With DFT-r2SCAN, we obtain for Zn2MgSr2 (space group C2/c) an absolute value of eQV_zz/h at the magnesium nucleus of 2.28 MHz, a highest ν_NQR(Mg) of 0.604 MHz, a Zn-site Vzz of 2.07 ×10²¹ V/m², an asymmetry parameter of the electric field gradient at Zn of 0.56, an absolute value of eQV_zz/h at the zinc nucleus of 6.11 MHz and a highest ν_NQR(Zn) of 1.74 MHz.

Calculations on In3Pt3Sr (space group P63/m) with DFT-r2SCAN yield an absolute value of eQV_zz/h at the indium nucleus of 351 MHz and a highest ν_NQR(In) of 57.6 MHz.

With DFT-r2SCAN, we obtain for SrEu(CN2)I2 (space group Cm) an absolute value of eQV_zz/h at the europium nucleus of 171 MHz, a highest ν_NQR(Eu) of 47.4 MHz, a C-site Vzz of -4.17 ×10²¹ V/m² and an asymmetry parameter of the electric field gradient at C of 0.05.

Calculations on Sr2CmSbO6 (space group P21/c) with DFT-r2SCAN yield an absolute value of eQV_zz/h at the antimony nucleus of 14.1 MHz and a highest ν_NQR(Sb) of 3.79 MHz.

Calculations on Ti3Zr2S2 (space group C2/m) with DFT-r2SCAN yield an absolute value of eQV_zz/h at the sulfur nucleus of 3.25 MHz and a highest ν_NQR(S) of 1.73 MHz.

Calculations on Pt5InAs (space group P4/mmm) with DFT-r2SCAN yield an absolute value of eQV_zz/h at the arsenic nucleus of 19.0 MHz and a highest ν_NQR(As) of 9.50 MHz.

Calculations on Bi2Cu2O2TeSe (space group P4mm) with DFT-r2SCAN yield an absolute value of eQV_zz/h at the oxygen nucleus of 0.703 MHz, a highest ν_NQR(O) of 0.205 MHz, a Te-site Vzz of 12.5 ×10²¹ V/m², an asymmetry parameter of the electric field gradient at Te of 0.00, a Se-site Vzz of 0.53 ×10²¹ V/m² and an asymmetry parameter of the electric field gradient at Se of 0.00.

Calculations on Pt2Pd2Ru (space group R-3m) with DFT-r2SCAN yield an absolute value of eQV_zz/h at the palladium nucleus of 11.2 MHz and a highest ν_NQR(Pd) of 3.35 MHz.

Calculations on Ga2CaGeO6 (space group C2/c) with DFT-r2SCAN yield an absolute value of eQV_zz/h at the gallium nucleus of 10.1 MHz, a highest ν_NQR(Ga) of 5.15 MHz, a Ge-site Vzz of -6.27 ×10²¹ V/m², an asymmetry parameter of the electric field gradient at Ge of 0.39, an absolute value of eQV_zz/h at the germanium nucleus of 29.7 MHz and a highest ν_NQR(Ge) of 4.89 MHz.

With DFT-r2SCAN, we obtain for TaAlGe (space group F222) an absolute value of eQV_zz/h at the germanium nucleus of 41.6 MHz and a highest ν_NQR(Ge) of 6.86 MHz.

With DFT-r2SCAN, we obtain for Ca2Pd4AlSi3 (space group P-4m2) an absolute value of eQV_zz/h at the aluminum nucleus of 4.24 MHz and a highest ν_NQR(Al) of 1.27 MHz.

With r2SCAN+rVV10, we obtain for Tc2La2Br (space group P63/mmc) an absolute value of eQV_zz/h at the technetium nucleus of 11.1 MHz, a highest ν_NQR(Tc) of 1.86 MHz, a Br-site Vzz of 2.29 ×10²¹ V/m², an asymmetry parameter of the electric field gradient at Br of 0.00, an absolute value of eQV_zz/h at the bromine nucleus of 17.1 MHz and a highest ν_NQR(Br) of 8.55 MHz.

Calculations on C21H14INO2S (space group P-1) with r2SCAN+rVV10 yield an absolute value of eQV_zz/h at the sulfur nucleus of 5.05 MHz, a highest ν_NQR(S) of 2.55 MHz, an I-site Vzz of 120 ×10²¹ V/m², an asymmetry parameter of the electric field gradient at I of 0.13, an absolute value of eQV_zz/h at the iodine nucleus of 2002 MHz and a highest ν_NQR(I) of 599 MHz.

With DFT-r2SCAN, we obtain for SnGa4In4 (space group I4/mmm) an absolute value of eQV_zz/h at the gallium nucleus of 15.3 MHz and a highest ν_NQR(Ga) of 7.65 MHz.

Calculations on NaRbS (space group P4/nmm) with r2SCAN+rVV10 yield an absolute value of eQV_zz/h at the sodium nucleus of 0.664 MHz, a highest ν_NQR(Na) of 0.332 MHz, a S-site Vzz of 0.55 ×10²¹ V/m², an asymmetry parameter of the electric field gradient at S of 0.00, an absolute value of eQV_zz/h at the sulfur nucleus of 0.925 MHz and a highest ν_NQR(S) of 0.462 MHz.

With r2SCAN+rVV10, we obtain for TaI2Br3 (space group Pmmn) an absolute value of eQV_zz/h at the iodine nucleus of 635 MHz and a highest ν_NQR(I) of 177 MHz.